RbBiV2O6 (space group I-42m); r2SCAN; unit cell volume 231.0 Å³; number of atoms in the cell 20
RbLu3Au2O6 (space group R-3m); HSE06; unit cell volume (hexagonal axes, 36 atoms) 575.3 Å³
NbVB2 (space group I41md); PET-OMat-S (machine-learned potential); unit cell volume 166.6 Å³; number of formula units Z 4; volume per atom 10.41 Å³
CuHg2InSe4 (space group Cm); r2SCAN; volume of the unit cell 430.7 Å³; number of formula units Z 2; volume per atom 26.92 Å³
BaIn2Pb2Sb2 (space group R-3m); r2SCAN; conventional cell volume (hexagonal axes, 21 atoms) 789.4 Å³
ZnAg (space group Fd-3m); SevenNet-0 (machine-learned potential); unit cell volume 530.2 Å³; number of formula units Z 16; volume per atom 16.57 Å³
Ba2TiTaO6 (space group P4/mmm); revPBE; conventional cell volume (10 atoms) 138.6 Å³; volume per atom 13.86 Å³
Ta4InC2P (space group P-6m2); LAK; unit-cell volume 119.9 Å³; number of formula units Z 1; volume per atom 14.99 Å³
CaCu4Ge2 (space group I4/mcm); r2SCAN; cell volume (Z = 4) 432.6 Å³
Ca3Si8P14 (space group P21/c); r2SCAN; unit-cell volume (50 atoms) 1032 Å³
GeSi3O8 (space group C2); PBE; unit cell volume (24 atoms) 368.8 Å³; volume per atom 15.37 Å³
Na3AlGeSe (space group Ima2); SevenNet-0+D3(BJ) (machine-learned potential); unit cell volume (Z = 4) 581.3 Å³